## LaYCrN4 (P21/m)
DFT-r2SCAN results
remark: has imaginary modes
high-frequency dielectric constant: 6.93
refractive index: 2.63
birefringence Δn: 0.049
reflectivity below the band gap: 0.202
electronic dipole polarizability: 16.0 Å³ per formula unit
highest polar longitudinal optical phonon frequency: 943 cm⁻¹

## Ba2GeS4 (Pnma)
DFT-HSE06 results
high-frequency dielectric constant: 4.78
refractive index: 2.19
birefringence Δn: 0.097
reflectivity below the band gap: 0.139
electronic dipole polarizability: 25.0 Å³ per formula unit

## C4H6CuN8 (P21/c)
DFT-HSE06 results
high-frequency dielectric constant: 2.77
refractive index: 1.66
birefringence Δn: 0.386
reflectivity below the band gap: 0.062
electronic dipole polarizability: 18.1 Å³ per formula unit

## Lu6Ge4O17 (P2/c)
DFT-r2SCAN results
high-frequency dielectric constant: 3.44
lattice contribution to the static dielectric constant: 6.92
refractive index: 1.86
birefringence Δn: 0.013
reflectivity below the band gap: 0.090
electronic dipole polarizability: 39.2 Å³ per formula unit

## BaIn2Te4 (barium indium telluride) (Cccm, no. 66)
DFT-r2SCAN results
high-frequency dielectric constant: 7.18
minimum optical phonon frequency at q = 0: 30 cm⁻¹
frequency of the highest optical mode at the Γ point (LO–TO splitting included): 193 cm⁻¹
largest principal static dielectric constant: 13.6

## Ba8Bi4O17 (Cm)
DFT-r2SCAN results
remark: has imaginary modes
high-frequency dielectric constant: 4.99
refractive index: 2.23
birefringence Δn: 0.104
reflectivity below the band gap: 0.146
electronic dipole polarizability: 71.3 Å³ per formula unit
highest polar longitudinal optical phonon frequency: 628 cm⁻¹

## CsBrF (I4/mmm, no. 139)
DFT-HSE06 results
high-frequency dielectric constant: 2.73
refractive index: 1.65
birefringence Δn: 0.368
reflectivity below the band gap: 0.061
electronic dipole polarizability: 7.81 Å³ per formula unit

## yttrium vanadate (I4_1/amd, no. 141)
DFT-HSE06 results
high-frequency dielectric constant: 3.77
refractive index: 1.94
birefringence Δn: 0.177
reflectivity below the band gap: 0.102
electronic dipole polarizability: 9.14 Å³ per formula unit
observed: refractive index 2.1 (tetragonal, single crystal, average index), size of the birefringence 0.2225 (single crystal, at 633 nm, 298 K)

## cubic perovskite NdAlO3 (Pm-3m)
DFT-r2SCAN results
high-frequency dielectric constant: 4.39
lattice contribution to the static dielectric constant: 41.8
refractive index: 2.10
birefringence Δn: 0.000
reflectivity below the band gap: 0.125
electronic dipole polarizability: 6.66 Å³ per formula unit

## RbInS2 (rubidium indium sulfide) (I4/mcm, no. 140)
DFT-HSE06 results
high-frequency dielectric constant: 4.38
refractive index: 2.09
birefringence Δn: 0.271
reflectivity below the band gap: 0.125
electronic dipole polarizability: 13.5 Å³ per formula unit

## CoGaV3Se8 (cobalt gallium vanadium selenide) (R3m, no. 160)
r²SCAN and PBEsol+U results
high-frequency dielectric constant: 18.1
lattice contribution to the static dielectric constant: 1.29
refractive index: 4.26
birefringence Δn: 0.084
reflectivity below the band gap: 0.384
electronic dipole polarizability: 54.2 Å³ per formula unit

## Mn6OF11 (Cm, no. 8)
r²SCAN+U and HSE06 results
high-frequency dielectric constant: 2.71
lattice contribution to the static dielectric constant: 5.43
refractive index: 1.65
birefringence Δn: 0.210
reflectivity below the band gap: 0.060
electronic dipole polarizability: 19.9 Å³ per formula unit

## ZnMnF4 (zinc manganese fluoride) (Pnc2, no. 30)
r²SCAN+U and HSE06 results
high-frequency dielectric constant: 2.31
lattice contribution to the static dielectric constant: 5.89
refractive index: 1.52
birefringence Δn: 0.014
reflectivity below the band gap: 0.043
electronic dipole polarizability: 5.29 Å³ per formula unit

## indium tribromide (C2/m, no. 12)
DFT-HSE06 results
high-frequency dielectric constant: 3.74
refractive index: 1.93
birefringence Δn: 0.131
reflectivity below the band gap: 0.101
electronic dipole polarizability: 14.1 Å³ per formula unit

## Ag2CrF5 (silver chromium fluoride) (Immm, no. 71)
r²SCAN+U and HSE06 results
high-frequency dielectric constant: 2.74
lattice contribution to the static dielectric constant: 4.09
refractive index: 1.65
birefringence Δn: 0.044
reflectivity below the band gap: 0.061
electronic dipole polarizability: 9.51 Å³ per formula unit

## Zn2SnSiAs4 (I-4)
DFT-HSE06 results
high-frequency dielectric constant: 11.1
refractive index: 3.33
birefringence Δn: 0.021
reflectivity below the band gap: 0.290
electronic dipole polarizability: 34.3 Å³ per formula unit

## HfLa2N2S2 (I4/mmm, no. 139)
DFT-r2SCAN results
high-frequency dielectric constant: 8.01
refractive index: 2.83
birefringence Δn: 0.079
reflectivity below the band gap: 0.228
electronic dipole polarizability: 22.2 Å³ per formula unit
highest polar longitudinal optical phonon frequency: 663 cm⁻¹

## SrAl12O19 (P63mc)
DFT-HSE06 results
high-frequency dielectric constant: 3.05
refractive index: 1.75
birefringence Δn: 0.006
reflectivity below the band gap: 0.074
electronic dipole polarizability: 28.6 Å³ per formula unit
observed: SrAl12O19 (P63/mmc): refractive index 1.694 (at 589 nm, least principal value)

## CuGeON (Pmc2_1, no. 26)
DFT-HSE06 results
high-frequency dielectric constant: 4.52
refractive index: 2.13
birefringence Δn: 0.228
reflectivity below the band gap: 0.130
electronic dipole polarizability: 6.80 Å³ per formula unit

## Hf2O(AsO4)2 (C2/m)
DFT-r2SCAN results
high-frequency dielectric constant: 3.34
lattice contribution to the static dielectric constant: 6.55
refractive index: 1.83
birefringence Δn: 0.049
reflectivity below the band gap: 0.086
electronic dipole polarizability: 19.1 Å³ per formula unit

## CrGeNbO6 (P42nm)
DFT-HSE06 results
high-frequency dielectric constant: 4.95
refractive index: 2.22
birefringence Δn: 0.152
reflectivity below the band gap: 0.144
electronic dipole polarizability: 12.6 Å³ per formula unit

## Gd2OSe2 (Pnma, no. 62)
DFT-HSE06 results
high-frequency dielectric constant: 6.09
refractive index: 2.47
birefringence Δn: 0.174
reflectivity below the band gap: 0.179
electronic dipole polarizability: 17.1 Å³ per formula unit

## Sm4Na5Si4O16F (I-4, no. 82)
DFT-HSE06 results
high-frequency dielectric constant: 2.90
refractive index: 1.70
birefringence Δn: 0.010
reflectivity below the band gap: 0.067
electronic dipole polarizability: 34.9 Å³ per formula unit

## Al(OH)2Cl·2H2O (C2/c, no. 15)
r²SCAN and r²SCAN+rVV10 results
high-frequency dielectric constant: 2.31
lattice contribution to the static dielectric constant: 2.52
refractive index: 1.52
birefringence Δn: 0.043
reflectivity below the band gap: 0.042
electronic dipole polarizability: 8.77 Å³ per formula unit